Calculated properties

| Crystal | Space group | Theory | Shear modulus of elasticity [GPa] | Young's modulus [GPa] | Poisson's ratio σ | Mass per unit volume [g/cm³] | Bulk modulus under hydrostatic loading [GPa] | Universal anisotropy index A^U |
|---|---|---|---|---|---|---|---|---|
| Y6NiGa2 | P-62m | r²SCAN | 28.7 | 74.0 | 0.29 | 5.22 | 58.2 | 0.32 |